We ran MACE-MPA-0 (machine-learned potential) on magnesium silicon arsenide (MgSiAs2) in Pna21, no. 33 and found that its cell volume (Z = 4) is 388.2 Å³. When VMn8 in I4/mmm, no. 139 is calculated with PET-OMat-S (machine-learned potential), the cell volume is 203.9 Å³ and the number of formula units Z is 2. We ran GGA-PBEsol on Nb2Si3C5 in Imm2, no. 44 and found that its cell volume is 235.6 Å³ and its number of atoms in the cell is 20. When ZrSn2Se4 in Pbam, no. 55 is calculated with r²SCAN+rVV10, the cell volume is 399.0 Å³ and the number of formula units Z is 2. When Al2NP in P3m1, no. 156 is calculated with vdW-DF2, the cell volume (Z = 1) is 65.12 Å³. When MgNi2Si2 in I4/mmm, no. 139 is calculated with MACE-MPA-0 (machine-learned potential), the cell volume (10 atoms) is 142.8 Å³. We ran r²SCAN on FrGa3 in I-4m2, no. 119 and found that its cell volume is 648.0 Å³, its number of atoms in the cell is 24 and its volume per atom is 27.00 Å³. When CsLa8Au2Ge2As5Te2 in R-3m, no. 166 is calculated with r²SCAN+rVV10, the cell volume (hexagonal axes) is 1801 Å³ and the number of atoms in the cell is 60. We ran HSE06 on Zn4Si3GeO12 in P-1, no. 2 and found that its cell volume is 170.2 Å³ and its number of atoms in the cell is 20. When CuPt-type Ga2AsSb is calculated with GGA-PBE, the cell volume (hexagonal axes) is 323.6 Å³, the number of formula units Z is 3 and the volume per atom is 26.96 Å³. We ran GGA-PBEsol on rutile-type palladium(II) fluoride and found that its cell volume (6 atoms) is 81.12 Å³. We ran r²SCAN+rVV10 on InGa2Se3S in Cc, no. 9 and found that its cell volume (56 atoms) is 1456 Å³. When Pd2CoNi in P3m1, no. 156 is calculated with MACE-MPA-0 (machine-learned potential), the cell volume (Z = 1) is 53.65 Å³ and the volume per atom is 13.41 Å³. When TlInMnSnI6 in R3, no. 146 is calculated with LDA, the cell volume (hexagonal axes) is 1091 Å³, the number of atoms in the cell is 30 and the volume per atom is 36.38 Å³. We ran r²SCAN on full-Heusler Pd2MnSn and found that its cell volume (16 atoms) is 262.6 Å³ and its volume per atom is 16.41 Å³. We ran r²SCAN on MgHfCu2Ga2 in P-3m1, no. 164 and found that its cell volume (Z = 1) is 95.63 Å³. We ran GGA-PBE on lead metastannate (PbSnO3) in Amm2, no. 38 and found that its cell volume (Z = 2) is 143.5 Å³. We ran PET-MAD-S 1.6 (machine-learned potential) on ReWMoO9 in P3m1, no. 156 and found that its cell volume (Z = 1) is 161.6 Å³ and its volume per atom is 13.46 Å³. We ran GGA-PBEsol on Pb4SSe3 in P4/mmm and found that its cell volume is 222.2 Å³ and its number of formula units Z is 1. When ScYAl2N4 in P4mm, no. 99 is calculated with SevenNet-l3i5+D3(BJ) (machine-learned potential), the cell volume (8 atoms) is 87.50 Å³. When Cu2InGaO4 in Pnnm is calculated with PET-OMat-S+D3(BJ) (machine-learned potential), the cell volume is 199.5 Å³, the number of atoms in the cell is 16 and the volume per atom is 12.47 Å³. When In2Al2AsBi3 in P3m1, no. 156 is calculated with PBEsol+SOC, the cell volume is 259.9 Å³ and the number of formula units Z is 1. We ran r²SCAN on HfMo in Pm-3m and found that its cell volume (Z = 1) is 36.28 Å³ and its volume per atom is 18.14 Å³. We ran r²SCAN on Gd2Pd2O7 in P21, no. 4 and found that its cell volume is 539.0 Å³, its number of atoms in the cell is 44 and its volume per atom is 12.25 Å³.